{"formula": "HgSnCO", "sg": "R3m, No. 160", "xc": "PBE", "unit cell volume (hexagonal axes, 12 atoms) [Å³]": 206.3}
{"formula": "ThTiO4", "sg": "I41/a, No. 88", "xc": "PBEsol", "unit cell volume [Å³]": 308.2, "number of atoms in the cell": 24}
{"formula": "tricopper arsenide", "sg": "Pm-3m, No. 221", "xc": "HSE06", "unit cell volume (4 atoms) [Å³]": 96.92, "volume per atom [Å³]": 24.23}
{"formula": "InGaPSb", "sg": "P3m1, No. 156", "xc": "HSE06", "unit cell volume (4 atoms) [Å³]": 108.9}
{"formula": "KLa2NbO6", "sg": "C2/m, No. 12", "xc": "r2SCAN+D3(BJ)", "unit cell volume (Z = 4) [Å³]": 624.4}
{"formula": "In4Ga4SeSTe6", "sg": "Pm, No. 6", "xc": "PET-MAD-S 1.6 (machine-learned potential)", "unit cell volume [Å³]": 421.2, "number of formula units Z": 1}
{"formula": "triiron silicide", "sg": "Pm-3m, No. 221", "xc": "r2SCAN", "unit cell volume [Å³]": 46.52, "number of formula units Z": 1}
{"formula": "NaLi2AcP2", "sg": "P-3m1, No. 164", "xc": "PBEsol+SOC", "unit cell volume [Å³]": 118.4, "number of formula units Z": 1}
{"formula": "In4PAs3", "sg": "P-4m2, No. 115", "xc": "PBEsol", "unit cell volume (8 atoms) [Å³]": 220.3}
{"formula": "germanium monosulfide", "sg": "Cmcm, No. 63", "xc": "r2SCAN+D4", "unit cell volume [Å³]": 1573, "number of formula units Z": 32}
{"formula": "C15 NbCr2", "sg": "Fd-3m, No. 227", "xc": "MS2", "unit cell volume [Å³]": 328.1, "number of formula units Z": 8}
{"formula": "Lu4PAsBi2", "sg": "P2/m, No. 10", "xc": "PET-OMat-S (machine-learned potential)", "unit cell volume (8 atoms) [Å³]": 206.9}